{"compound": "I4LiLu", "space_group": "P2/c, No. 13", "method": "DFT-r2SCAN", "volume of the unit cell (Z = 2) [Å³]": 464.5}
{"compound": "WMoO6", "space_group": "Pmn21", "method": "rev-vdW-DF2", "volume of the unit cell [Å³]": 203.8, "number of atoms in the cell": 16}
{"compound": "CeP2S7Tl2", "space_group": "P21/c, No. 14", "method": "DFT-PBEsol", "volume of the unit cell [Å³]": 1204, "number of atoms in the cell": 48}
{"compound": "Fe6MnPt", "space_group": "P4/mmm, No. 123", "method": "DFT-PBEsol", "remark": "doubtful", "cell volume V [Å³]": 90.02, "number of atoms in the cell": 8}
{"compound": "V3Fe4Ga", "space_group": "Pmmm", "method": "PET-OMat-S (machine-learned potential)", "volume of the conventional unit cell [Å³]": 94.70, "number of formula units Z": 1, "volume per atom [Å³]": 11.84}
{"compound": "Al3Ru3W2", "space_group": "P-6m2, No. 187", "method": "DFT (LDA)", "cell volume V [Å³]": 112.5, "number of formula units Z": 1, "volume per atom [Å³]": 14.06}
{"compound": "TiNb2Al9", "space_group": "Fmmm", "method": "PET-MAD-S 1.6 (machine-learned potential)", "unit cell volume (48 atoms) [Å³]": 753.5}
{"compound": "Mo2Si3Ti", "space_group": "Amm2, No. 38", "method": "rev-vdW-DF2", "volume of the unit cell [Å³]": 171.5, "number of atoms in the cell": 12, "volume per atom [Å³]": 14.29}
{"compound": "Mg4InSbTe4", "space_group": "Cm", "method": "DFT-HSE06", "volume of the conventional unit cell [Å³]": 684.6, "number of atoms in the cell": 20}
{"compound": "CeIn2", "space_group": "Cmmm, No. 65", "method": "DFT-r2SCAN", "unit cell volume [Å³]": 161.7, "number of formula units Z": 2}
{"compound": "cubic NTa", "method": "DFT-PBEsol", "unit cell volume (Z = 4) [Å³]": 83.64}
{"compound": "WCo12", "space_group": "Im-3", "method": "DFT-r2SCAN", "conventional cell volume (Z = 2) [Å³]": 301.7}
{"compound": "Cr8F48Mo7Ti", "space_group": "R-3, No. 148", "method": "r2SCAN+U", "unit-cell volume (hexagonal axes, 192 atoms) [Å³]": 2461}
{"compound": "K3OSr", "space_group": "Cmcm, No. 63", "method": "DFT-r2SCAN", "unit cell volume (Z = 8) [Å³]": 2126, "volume per atom [Å³]": 53.14}
{"compound": "AsBa2Pd6Si", "space_group": "R-3m, No. 166", "method": "DFT-HSE06", "unit cell volume (hexagonal axes) [Å³]": 641.9, "number of formula units Z": 3, "volume per atom [Å³]": 21.39}
{"compound": "CaSn2Sb", "space_group": "P4/mmm", "method": "DFT-HSE06", "volume of the unit cell (Z = 1) [Å³]": 108.2}
{"compound": "AgCuLa2O2Se2", "space_group": "P-4m2, No. 115", "method": "DFT-r2SCAN", "unit cell volume (8 atoms) [Å³]": 153.4}
{"compound": "C3H6N8O", "space_group": "P21/c, No. 14", "method": "rVV10", "volume of the unit cell [Å³]": 683.9, "number of atoms in the cell": 72}
{"compound": "CuInSSe2Zr", "space_group": "Cmcm, No. 63", "method": "r2SCAN+rVV10", "cell volume V (Z = 4) [Å³]": 522.5}
{"compound": "AlO4Ta", "space_group": "C2/m, No. 12", "method": "MACE-MPA-0 (machine-learned potential)", "conventional cell volume (24 atoms) [Å³]": 292.6}
{"compound": "KVCl3", "space_group": "P63/mmc", "method": "r2SCAN+rVV10", "unit cell volume (Z = 2) [Å³]": 239.6, "volume per atom [Å³]": 23.96}
{"compound": "Al2Mo3O12", "space_group": "Ia-3d, No. 230", "method": "DFT-r2SCAN", "volume of the unit cell (Z = 8) [Å³]": 1905}
{"compound": "MgO3Zn2", "space_group": "C2221, No. 20", "method": "DFT-PBE", "unit cell volume [Å³]": 295.4, "number of formula units Z": 4, "volume per atom [Å³]": 12.31}
{"compound": "lawrencite (Cl2Fe)", "space_group": "R-3m, No. 166", "method": "PBE+D3", "remark": "D3 may have made this false", "unit cell volume (hexagonal axes, 9 atoms) [Å³]": 185.0}
{"compound": "MoVS2Se2", "space_group": "P-6m2", "method": "rev-vdW-DF2", "volume of the conventional unit cell (6 atoms) [Å³]": 113.3, "volume per atom [Å³]": 18.88}
{"compound": "Zr4NbV3W4", "space_group": "P2/m", "method": "DFT-r2SCAN", "unit cell volume (Z = 1) [Å³]": 214.9, "volume per atom [Å³]": 17.91}
{"compound": "CMn2", "space_group": "I4/mcm, No. 140", "method": "DFT-r2SCAN", "conventional cell volume [Å³]": 113.2, "number of formula units Z": 4}
{"compound": "C2WZr", "space_group": "R-3m, No. 166", "method": "DFT-r2SCAN", "conventional cell volume (hexagonal axes, Z = 3) [Å³]": 137.9}
{"compound": "Co4FePt5", "space_group": "Pmmm, No. 47", "method": "DFT-PBEsol", "unit cell volume [Å³]": 130.1, "number of atoms in the cell": 10}
{"compound": "AuLaSb2", "space_group": "P4/nmm, No. 129", "method": "r2SCAN+rVV10", "unit cell volume (8 atoms) [Å³]": 209.0}
{"compound": "N3Nb2Ta3V", "space_group": "Cm, No. 8", "method": "DFT-PBEsol", "volume of the conventional unit cell [Å³]": 228.5, "number of formula units Z": 2}
{"compound": "Cr2O8WZr", "space_group": "P2, No. 3", "method": "DFT-r2SCAN", "cell volume [Å³]": 129.7, "number of formula units Z": 1}